When Na$_4$SnSe$_4$ (P-42$_1$c) is calculated with r²SCAN+rVV10, the energy above hull is 0.0 meV/atom, the cohesive energy is 3.17 eV/atom, the density is 3.68 g/cm³ and the formation energy with spin-orbit coupling is -1.083 eV/atom. When Na4SnSe4 (tetragonal) is measured, the density is 3.607 g/cm³ (single crystal, calculated from X-ray cell).